Computed values

formula, symmetry, system, theory, remark, result
SrCaNi4Sn2, #187, -, DFT-r2SCAN, -, Sr 4d partial density of states at the Fermi level per eV per Sr atom 0.29; Ca 3d partial density of states at the Fermi level per eV per Ca atom 0.20; Ni 3d partial density of states at the Fermi level per eV per Ni atom 0.62; Sn 5s partial density of states at the Fermi level per eV per Sn atom 0.023; Sn 5p partial density of states at the Fermi level per eV per Sn atom 0.45
Sr9Co2Mn5O21, #15, -, r²SCAN+U, -, cobalt electric field gradient (Vzz) -5.00 ×10²¹ V/m²; (Vxx − Vyy)/Vzz at the Co site 0.67; Co NQCC (absolute value) 50.8 MHz; highest nuclear quadrupole resonance frequency of cobalt 10.4 MHz
C18H13Cl2NO3, #2, -, r²SCAN+rVV10 shifted to the HSE06 gap, -, refractive index n (λ → ∞) 1.84; high-frequency dielectric constant ε∞ 3.37; n(589 nm) 1.91; long-wavelength birefringence 0.404; refractive-index anisotropy at 589 nm 0.496; Abbe value 14
Pt6Zn2B, #225, -, DFT-r2SCAN, -, L* (CIELAB colour) 85; colour parameter a* 3; color parameter b* 4; chroma in the CIE L*a*b* colour space 5
Mg5Sn2Si2, Cmce, -, DFT-r2SCAN, -, occupation n_5s per Sn atom 1.8; centre of gravity of the occupied Sn 5s states with respect to the Fermi energy -7.32 eV; occupation n_5p per Sn atom 3.4; centre of gravity of the occupied Sn 5p states with respect to the Fermi energy -2.69 eV; occupation n_3p per Si atom 4.0; centre of gravity of the occupied Si 3p states with respect to the Fermi energy -3.26 eV
Mn3Sn2, #62, -, DFT-r2SCAN, without LO-TO splitting, ω_max(Γ) 250 cm^-1
HfFeRuSi, #216, -, DFT-r2SCAN, -, total (electronic + ionic) dielectric constant 49
CrPa8S17, #12, -, DFT-r2SCAN, -, Cr–S nearest-neighbor distance 2.35 Å; Pa–S nearest-neighbor distance 2.73 Å
HgZn5Te6, #156, -, HSE06@PBE, -, theoretical band gap 1.2 eV
AcGaO3, #221, -, DFT-r2SCAN, -, mean Bader charge on gallium atoms 2.00 e; mean Bader charge on actinium atoms 2.29 e; mean Bader charge on oxygen atoms -1.43 e
AgInO2(01-12) [R-3m]/SnO2(110) [P42/mnm] interface, -, -, r²SCAN+rVV10, -, ideal work of separation 1.93 J/m²; shortest nearest-neighbour distance across the interface 2.06 Å; interface dipole barrier -1.69 eV
AsF5, #194, (11-22)-oriented surface, r²SCAN+rVV10, -, E_surf 0.1 J/m²
ZnZrNb2O8, #3, niobium antisite on the zirconium site, r²SCAN with HSE06 band edges, -, trap level Et − Ev (+/0) 3.79 eV; trap level Et − Ev (0/-) 4.11 eV
Zr2CrAl3, #194, -, DFT-r2SCAN, -, closest Al–Al contact distance 2.63 Å; Cr–Al nearest-neighbor distance 2.66 Å; Zr–Al nearest-neighbor distance 3.04 Å
Cu8Al, #139, -, DFT-r2SCAN, -, formation energy from the elements -0.1 eV atom⁻¹
Pd5AgAs, P4/mmm, -, DFT-r2SCAN, -, average imaginary part of the interband relative permittivity (800–2500 nm) 35
high-temperature LaBO3, -, zirconium atom occupying a lanthanum lattice site, DFT-HSE06, further charges may be stable, trap level Et − Ev (+/0) 4.90 eV; trap depth Ec − Et (+/0) 1.35 eV; trap level Et − Ev (0/3-) 5.60 eV; trap depth Ec − Et (0/3-) 0.66 eV
Zr10Sn7, #162, -, DFT-r2SCAN, -, σ_abs/V for a small spherical nanoparticle in water at λ = 400–700 nm 15 μm²/μm³; σ_abs/V for a small spherical nanoparticle in water at λ = 700–1350 nm 5.6 μm²/μm³
CaBi2O5, Cmcm, -, DFT-HSE06, -, theoretical band gap 0.0 eV
Si0.42Al0.23Ba0.23Sr0.12O0.7N0.55 glass, -, -, r²SCAN+rVV10, a learned potential made the glass, 300 K min. thermal conductivity (Cahill-Pohl) 0.93 W m⁻¹ K⁻¹; high-T Cahill-Watson-Pohl minimum thermal conductivity 1.0 W m⁻¹ K⁻¹; P-wave velocity VP 5.43 km/s; transverse sound velocity 2.94 km/s
ZnIn2SnSb4, #121, -, r²SCAN+rVV10, -, crystal density 5.69 g/cm³; decomposition energy ΔEd (compound minus competing phases) 5 meV/atom; cohesion energy 2.84 eV atom⁻¹
Hg2Ni2O7, #227, -, DFT-r2SCAN, -, net magnetization 0.2 μB/atom
Hf2GaAs3, P-4m2, "Al substituting for Ga, 1 in 8", DFT-r2SCAN, -, DOS near EF (about ±0.4 eV) 0.333 states/eV per atom
Mg2VSe4F, #12, -, r²SCAN+rVV10, -, volume 19 Å³ per atom
UO2Br, #63, -, HSE06+D3(BJ), -, max. atomic spin moment ms 0.841 μ_B
Pb2ZrTiO6(100) [I4mm] [perovskite (110)]/Sr2Nb2O7(010) [Cmc21] interface, -, -, r²SCAN+rVV10, -, shortest nearest-neighbour distance across the interface 2.42 Å
Ba4Ag6F19, #197, -, DFT-r2SCAN, -, DOS at EF 0.23 per eV per atom
Cs2RbNpO5, #71, -, DFT-r2SCAN, -, Np–O nearest-neighbor distance 1.95 Å; Cs–O nearest-neighbor distance 3.02 Å; Rb–O nearest-neighbor distance 3.19 Å
ZrRhCuSi2, #119, -, DFT-HSE06, -, theoretical band gap 0.0 eV
Cu3Fe3Sc5CrO15, #157, -, r²SCAN+U, -, energy gain of the lowest magnetic state found (collinear or noncollinear) over the trial's own order 11.2 meV per magnetic atom; energy gain of noncollinear order at fixed geometry 13.9 meV per magnetic atom; energy lowering from the most stable collinear to a non-collinear spin structure 11.0 meV per magnetic atom; stabilisation energy of non-coplanar magnetic order with respect to the lowest-energy planar or collinear order 0.0 meV per magnetic atom; energy of the FM state above the lowest magnetic order (collinear or noncollinear) 198 meV per magnetic atom
BaSr2Ti2O7, #139, -, DFT-r2SCAN, -, energy above hull (E_hull) 3 meV/atom; cohesion energy 6.28 eV atom⁻¹; crystal density 5.41 g/cm³
ScCr6Si6, #191, -, DFT-r2SCAN, -, scandium electric field gradient (Vzz) 0.17 ×10²¹ V/m²; (Vxx − Vyy)/Vzz at the Sc site 0.00; Sc NQCC (absolute value) 0.879 MHz; highest nuclear quadrupole resonance frequency of scandium 0.188 MHz; chromium electric field gradient (Vzz) -4.93 ×10²¹ V/m²; (Vxx − Vyy)/Vzz at the Cr site 0.36